Simulation summary

IrSiS in P2₁/c
functional: r2SCAN
elastic stiffness constant C44: 92.3 GPa
elastic stiffness constant C55: 93.0 GPa
elastic stiffness constant C66: 108 GPa
elastic stiffness constant C15: 4.2 GPa
elastic stiffness constant C25: -21.5 GPa
elastic stiffness constant C35: -26.5 GPa

K₂HfSb₂O₆ in P3̄m1
functional: r²SCAN+rVV10
in-plane (ab) hole effective mass: 1.6 mₑ
m*h,∥c: 1.2 mₑ

cubic Al(111)/tetragonal W₅Si₃(100) interface, lattice match 4
functional: r²SCAN+rVV10
ideal work of separation (W_sep): 2.63 J/m²
shortest interatomic distance across the interface: 2.56 angstrom
Φ(Al) − Φ(W₅Si₃): -0.324 eV

CaBi₂Te₄ in R3̄m
functional: r²SCAN+rVV10
shear modulus of elasticity: 18.6 GPa
elastic modulus (E): 46.6 GPa
Poisson ratio (ν): 0.25
volumetric mass density: 6.67 g/cm^3
inverse volume compressibility: 29.8 GPa
universal anisotropy factor AU: 1.3

beta-NaFeO2-type magnesium silicon nitride, C incorporated on the N sublattice, 4a (0.11, 0.16, 0.42), allowed μi giving the lowest defect ΔHf
functional: r²SCAN with HSE06 band edges
energy of defect formation with the Fermi level at the gap centre: 1.19 eV

BaIr₂Ga₉ in P6/mmm
functional: r2SCAN
Ba 5p orbital occupancy per atom: 5.9
occupied Ba 5p band center relative to the Fermi level: -14.29 eV
Ir 5d orbital occupancy per atom: 8.0
occupied Ir 5d band center relative to the Fermi level: -3.88 eV
Ga 4s orbital occupancy per atom: 1.1
occupied Ga 4s band center relative to the Fermi level: -6.66 eV

SrCoRuO₅ (120) in P2₁/c
functional: r2SCAN
γ_surf: 0.64 J/m²

CrWF₆ in R3̄
functional: r²SCAN+U
magnetic moment: 0.00 Bohr magnetons per atom

LaIr₂Sb₂ in P4/nmm
functional: r2SCAN
atomic volume: 21.9 A^3/atom

HfTiMnRu in F-43m
functional: r2SCAN
imaginary dielectric function ε2 (interband only) at 0.5 eV: 50
imaginary dielectric function ε2 (interband only) at 0.75 eV: 35
imaginary dielectric function ε2 (interband only) at 1 eV: 27
imaginary dielectric function ε2 (interband only) at 1.25 eV: 33
imaginary dielectric function ε2 (interband only) at 1.5 eV: 30
imaginary dielectric function ε2 (interband only) at 2 eV: 19

BaCu₂O₂ (001) in I4₁/amd, terminated by a half-occupied layer of Ba, with O beneath
functional: r2SCAN
outward displacement of the outermost Ba atoms relative to the slab centre: 0.11 angstrom

amorphous silicon lanthanum oxide (Si₀.₇₈La₀.₂₂O₁.₈₉)
functional: r2SCAN
remark: a learned potential made the glass
static dielectric constant: 7.790

ordered Ga₀.₂₅Al₀.₇₅Sb in P4̄3m, electrons in the conduction band
functional: HSE06 + spin-orbit coupling
maximum PF/τ at 300 K with a Seebeck coefficient of at least 100 μV/K in magnitude: 1.4 ×10¹⁰ W/(m K² s)
maximum PF/τ at 600 K with a Seebeck coefficient of at least 100 μV/K in magnitude: 6.1 ×10¹⁰ W/(m K² s)

Cs₃ThU₃Se₈ in R3̄m
functional: r²SCAN+rVV10
Th 6d PDOS at EF (states/eV/Th atom): 0.023
Th 5f PDOS at EF (states/eV/Th atom): 0.005
U 6d PDOS at EF (states/eV/U atom): 0.020
U 5f PDOS at EF (states/eV/U atom): 0.15
Se 4p PDOS at EF (states/eV/Se atom): 0.007

Cu₈Ge₂As in Immm
functional: r2SCAN
As 4s orbital occupancy per atom: 1.8
occupied As 4s band center relative to the Fermi level: -11.85 eV
As 4p orbital occupancy per atom: 4.1
occupied As 4p band center relative to the Fermi level: -4.73 eV

Zr-terminated ZrB₂(0001) covered by Al(111)
functional: r²SCAN+rVV10
separation work: 3.61 J/m²
metal–substrate work of adhesion Wa (not exceeding 2σ_metal): 2.06 J/m²
equilibrium wetting angle θeq: 0 deg
interfacial distance: 2.40 angstrom